* OSn2Ti6 in Fm-3m, no. 225: PBEsol+DMFT electronic heat capacity coefficient γ 48.645 mJ/(mol K²)
* GeIn2N4Zn in I-4, no. 82: r²SCAN+rVV10, quasi-harmonic to first order, at constant pressure, with the electrons' part, if any heat capacity at constant pressure at 300 K by r2SCAN 148.8 J/(mol K)
* Al2PtRu in Fm-3m, no. 225: DFT (r2SCAN) energy above hull 36 meV/atom, cohesive energy 5.76 eV/atom, states at Fermi level 0.26 per eV per atom, unenhanced Sommerfeld coefficient 2.40 mJ/(mol K²), density 10.73 g/cm³, formation energy with spin-orbit coupling -0.961 eV/atom
* orthorhombic InS in Pnnm, no. 58: PET-OMAD-S (machine-learned potential) lowest optical phonon at the zone centre (negative if imaginary) 36.95 cm⁻¹, mean linear thermal expansion coefficient at 300 K 16.99 10⁻⁶/K, mean Grüneisen parameter at 300 K 0.728, heat capacity at constant pressure at 300 K 47.10 J/(mol K), entropy at 298.15 K 71.12 J/(mol K) [expt.: heat capacity 48.1 J/(mol K) (298 K), standard entropy 67 J/(mol K) (298.15 K)]
* C2Cr3N2Ti5 in C2, no. 5, on the lattice of Ti5Mo3C2N2: PBEsol+DMFT electronic heat capacity coefficient γ 65.22 mJ/(mol K²)
* Ni9SrY2 in R-3m, no. 166: DFT (r2SCAN) energy above hull 74 meV/atom, cohesive energy 4.53 eV/atom, states at Fermi level 0.72 per eV per atom, unenhanced Sommerfeld coefficient 20.4 mJ/(mol K²), density 7.57 g/cm³
* AsNi5Ti in P4/mmm, no. 123: PBEsol+DMFT electronic heat capacity coefficient γ 9.387 mJ/(mol K²)
* Nb5V5Si6 in Pm: DFT (r2SCAN) energy above hull 26 meV/atom, cohesive energy 5.89 eV/atom, states at Fermi level 0.60 per eV per atom, unenhanced Sommerfeld coefficient 22.4 mJ/(mol K²), density 6.38 g/cm³
* CoFe4Ti5 in P4/mmm, no. 123: DFT (r2SCAN) energy above hull 10 meV/atom, cohesive energy 4.94 eV/atom, states at Fermi level 0.42 per eV per atom, unenhanced Sommerfeld coefficient 10.0 mJ/(mol K²), density 6.69 g/cm³
* Dy5Tl3 in I4/mcm, no. 140: DFT (r2SCAN) (remark: 4f levels left out) energy above hull 30 meV/atom, states at Fermi level 0.54 per eV per atom, unenhanced Sommerfeld coefficient 10.24 mJ/(mol K²), density 10.33 g/cm³, formation energy with spin-orbit coupling -0.467 eV/atom
* amorphous Si86Ti14 oxide: r²SCAN+rVV10 (remark: a learned potential made the glass; the cells have voids) vibrational entropy at 300 K 1.77 k_B per atom, zero-point energy 101 meV/atom
* Au11CaGe in C2/m, no. 12: DFT (r2SCAN) energy above hull 53 meV/atom, cohesive energy 3.51 eV/atom, states at Fermi level 0.29 per eV per atom, unenhanced Sommerfeld coefficient 9.0 mJ/(mol K²), density 15.3 g/cm³, formation energy with spin-orbit coupling -0.158 eV/atom